Simulation summary

We ran r2SCAN+U+rVV10 on MgMo3F20 [P21/c] and found that its magnetic moment per formula unit is 0.00 μB.

We ran r²SCAN on Co2Be3 [R-3m] (remark: the magnetic order is undecided) and found that its total magnetic moment per formula unit is 0.00 μB.

We ran HSE12s on MnCrPt6 [P4/mmm, no. 123] (remark: other calculations of this phase find no net moment) and found that its magnetic moment is 8.89 μB per formula unit.

We ran r²SCAN on CaTi2S4 [C2/m] and found that its magnetic moment per formula unit is 2.00 μB.

We ran r²SCAN on La2OsSiAs [C2/m] (remark: the magnetic order is undecided) and found that its net magnetic moment is 0.19 μB per formula unit.

We ran r2SCAN+U on Ni6O7 [P-1, no. 2] and found that its net moment is 0.00 μB per formula unit.

When Mn5Si3-type Ti5Si3 is calculated with r2SCAN+rVV10, the magnetic moment is 0.00 μB/formula unit.

When AgIn2Te3I [Cm, no. 8] is calculated with r2SCAN+rVV10, the total spin moment is 0.00 μB/formula unit.

When LaY3Mg [C2/m, no. 12] is calculated with r²SCAN, the total magnetic moment per formula unit is 0.00 μB.

When Ag3V4O12 [P1, no. 1] is calculated with r2SCAN+U, the magnetic moment per formula unit is 0.00 μB.

When Cs2ZnH4 [Pnma, no. 62] is calculated with r²SCAN, the magnetic moment is 0.00 μB per formula unit.

We ran r²SCAN on HoCoGa5 [P4/mmm] (remark: 4f moments left out) and found that its total magnetic moment is 0.00 μB per formula unit.

We ran r²SCAN on CaIrP [I4_1md, no. 109] and found that its magnetic moment is 0.00 μB/formula unit.

When SnPO4 [C2, no. 5] is calculated with r²SCAN, the total magnetic moment is 0.00 μB per formula unit.

We ran r²SCAN on MnCoNi2 [P4/mmm, no. 123] and found that its net magnetic moment per formula unit is 6.9 μB.

When La3Mg3Ni2Zn [P-62m] is calculated with r²SCAN, the net moment is 0.00 μB per formula unit.

We ran r2SCAN+rVV10 on NaTl2CrCl6 [P-3m1, no. 164] and found that its magnetic moment per formula unit is 0.00 μB.

We ran GGA-PBEsol on FeAgO4 [I-4, no. 82] (remark: another spin order may be lower) and found that its net magnetic moment per formula unit is 0.99 μB.

When YScMgZn [F-43m, no. 216] is calculated with GGA-PBE, the total magnetic moment is 0.00 μB per formula unit.

When Co4NiCu2 [R3m, no. 160] is calculated with WC (remark: another spin order may be lower), the total spin moment per formula unit is 7.10 μB.

When half-Heusler LiCdAs [F-43m] is calculated with r2SCANh, the magnetic moment is 0.00 μB/formula unit.

When CsThRe4P4 [P4/mmm] is calculated with GGA-PBE, the magnetic moment is 0.00 μB per formula unit.

We ran r2SCAN+rVV10 on CdZn3Se4 [P2_1, no. 4] and found that its magnetic moment per formula unit is 0.00 μB.

When Li4Zn2P2S [P-3m1, no. 164] is calculated with r2SCAN+D4, the net magnetic moment is 0.00 μB/formula unit.